Ti3Cu (No. 223), using the Ti3Pd cell parameters | DFT (r2SCAN) | λ: 0.603 | electron MFP at 300 K: 2.368 nm
CrHf2O6 (No. 2) | r²SCAN+U | average volume per atom: 10.6 Å³/atom
Ti2PdZn2 (No. 65) | DFT (r2SCAN) | modulus of elasticity in shear: 50.1 GPa | Young's modulus (Y): 133 GPa | Poisson coefficient: 0.33 | calculated density: 7.29 g/cm³ | bulk modulus: 129 GPa | universal elastic anisotropy (AU): 5.0
Rb4IBr3 (No. 139) | r²SCAN+rVV10 | electron DOS mass mde: 0.37 m0 | effective density of states in the conduction band at 300 K: 5.7e+18 cm⁻³ | spacing of the two lowest CBs: 0.92 eV | mh*: 2.8 m0 | hole density-of-states effective mass: 7.7 m0 | valence band effective density of states Nv at 300 K: 5.3e+20 cm⁻³